DFT results

Crystal; Space group; Functional; r2SCAN Eg w/o SOC [eV]
CdGeO3 ilmenite; -; r²SCAN; 2.31
VO3H; P21/m; r²SCAN; 2.30
cesium lithium chloride (Cs2LiCl3); C2/c; r²SCAN; 5.82
Ag2Mo3O9(SeO3); P21/c; r²SCAN; 1.73